Computed values

## tetragonal YRhIrSi<sub>2</sub> [#129]
DFT (PBE) results
cell volume V (Z = 2): 165.4 Å³

## hexagonal NbMoS<sub>2</sub>Se<sub>2</sub> [#187]
GFN1-xTB (tight binding) results
cell volume V: 106.5 Å³
number of formula units Z: 1
volume per atom: 17.75 Å³

## trigonal TiTaS<sub>3</sub>Se [#156]
rVV10 results
cell volume V (6 atoms): 122.9 Å³

## Ba3SnO [Imma]
r2SCAN+rVV10 results
cell volume V: 642.6 Å³
number of formula units Z: 4